Calculated properties

Formula	Symmetry	Functional	Result
Li3Y3USe8	No. 166	HSE06	theoretical smallest direct band-gap energy E<sub>g</sub>,dir 2.28 eV
Ca<sub>2</sub>H<sub>2</sub>Te	I4/mmm	HSE06	theoretical smallest direct band-gap energy E<sub>g</sub>,dir 2.57 eV; theoretical band gap with SOC 1.82 eV; theoretical minimum vertical band gap in the presence of SOC 2.29 eV
Mg4HgS5	R3m	HSE06	theoretical smallest direct band-gap energy E<sub>g</sub>,dir 2.28 eV; theoretical band gap with SOC 2.27 eV; mass density 3.26 g/cm^3; decomposition energy ΔE<sub>d</sub> (compound minus competing phases) 23 meV atom⁻¹
Ra2GdOsO6	Fm-3m	r²SCAN	theoretical smallest direct band-gap energy E<sub>g</sub>,dir 0.91 eV; theoretical band gap with SOC 0.77 eV